First-principles data

At the PET-OMat-S (machine-learned potential) level, hexagonal NiSb shows a lowest optical phonon at the zone centre (negative if imaginary) of 129.3 cm⁻¹.

According to SevenNet-l3i5 (machine-learned potential), HfZrCAs [P3m1] (remark: doubtful: it relaxed to a cell whose proportions differ from the given one's by over 8%) has a lowest optical phonon at the zone centre (negative if imaginary) of 120.6 cm⁻¹.

As measured, MgF2 (P42/mnm) has a refractive index of 1.38 (approximate). As measured, MgF2 (rutile, P42/mnm) has an electronic permittivity of 1.9. According to PBE, alpha-PbO2-type MgF₂ has a lowest optical phonon at the zone centre (negative if imaginary) of 142.6 cm⁻¹, a mean electronic relative permittivity of 1.986 and a long-wavelength refractive index (mean over directions) of 1.409.

At the r²SCAN level, Ta₂MoN₃ [P6̄] shows a lowest optical phonon at the zone centre (negative if imaginary) of 141.5 cm⁻¹.

According to SCAN, cubic Mg₂Sn (using the Mg₂Pb cell parameters) has a lowest optical phonon at the zone centre (negative if imaginary) of 175.3 cm⁻¹.

At the PET-OMat-S (machine-learned potential) level, HfRuNiSi₂ [I4̄m2] shows a lowest optical phonon at the zone centre (negative if imaginary) of 102.1 cm⁻¹.

At the LDA level, InBN2 [P-4m2] shows a lowest optical phonon at the zone centre (negative if imaginary) of 249.8 cm⁻¹.

According to r²SCAN, CsCl-type LiAg (+2% (110) biaxial strain, out-of-plane dimension fixed) has a lowest optical phonon at the zone centre (negative if imaginary) of 294.3 cm⁻¹.

At the PET-OMat-S (machine-learned potential) level, PdPt₃Si₄ [Pm] shows a lowest optical phonon at the zone centre (negative if imaginary) of 10.80 cm⁻¹.

At the PET-OMAD-S (machine-learned potential) level, cubic SrZrO₃ shows a lowest optical phonon at the zone centre (negative if imaginary) of -83.55 cm⁻¹.

According to MACE-MPA-0 (machine-learned potential), alpha-Sn [Fd3̄m] (+3% (001) biaxial strain, out-of-plane dimension fixed) has a lowest optical phonon at the zone centre (negative if imaginary) of 153.1 cm⁻¹.

According to r²SCAN, Ir₂RhPt [P4mm] has a lowest optical phonon at the zone centre (negative if imaginary) of 90.86 cm⁻¹.

At the r²SCAN level, Ru2CuAl [I-4m2] shows a lowest optical phonon at the zone centre (negative if imaginary) of 148.7 cm⁻¹.

At the PBEsol level, Ca₂ZnN₂ [I4/mmm] (+0.8% biaxial strain parallel to (001)) shows a lowest optical phonon at the zone centre (negative if imaginary) of 158.6 cm⁻¹, a mean lattice thermal conductivity at 300 K of 10.00 W/(m K), a lattice thermal conductivity across the c axis at 300 K of 8.421 W/(m K), a lattice thermal conductivity along the c axis at 300 K of 13.16 W/(m K) and a mean lattice thermal conductivity at 300 K with a single isotope of each element of 10.61 W/(m K).

According to PBEsol, Sr₂PdO₃ [Immm] has a lowest optical phonon at the zone centre (negative if imaginary) of -136.3 cm⁻¹.

According to MACE-MPA-0+D3(BJ) (machine-learned potential), GaBP₂ [P3m1] has a lowest optical phonon at the zone centre (negative if imaginary) of 121.7 cm⁻¹.

At the SevenNet-l3i5 (machine-learned potential) level, ordered Sc₀.₅Al₀.₅N [P3m1] shows a lowest optical phonon at the zone centre (negative if imaginary) of 189.3 cm⁻¹.

At the WC level, half-Heusler LiMgP [F-43m] shows a lowest optical phonon at the zone centre (negative if imaginary) of 302.9 cm⁻¹.

At the PET-OMat-S (machine-learned potential) level, NbTiMo₂ [Cmmm] shows a lowest optical phonon at the zone centre (negative if imaginary) of 83.01 cm⁻¹.

According to PBEsol, ordered AlAs₀.₅Sb₀.₅ [P4̄m2] (+2% biaxial strain parallel to (001)) has a lowest optical phonon at the zone centre (negative if imaginary) of 76.98 cm⁻¹.

At the PET-OMAD-S (machine-learned potential) level, VZrTiN₃ [I4mm] shows a lowest optical phonon at the zone centre (negative if imaginary) of 157.1 cm⁻¹.

At the r²SCAN level, W₂CSi [P6̄m2] shows a lowest optical phonon at the zone centre (negative if imaginary) of 145.8 cm⁻¹, a resistivity from phonons at 300 K (in the basal plane) of 29.16 μΩ cm, a resistivity from phonons at 300 K (along c) of 12.15 μΩ cm, an electron-phonon coupling constant λ of 0.328 and an electrons' mean free path at 300 K of 8.368 nm.

At the PBE level, TiCuAl2 [P4/mmm] shows a lowest optical phonon at the zone centre (negative if imaginary) of 146.3 cm⁻¹.

At the GFN1-xTB (tight binding) level, CaF2-type CoSi₂ (+2% uniaxial deformation along [110]) shows a lowest optical phonon at the zone centre (negative if imaginary) of 286.4 cm⁻¹.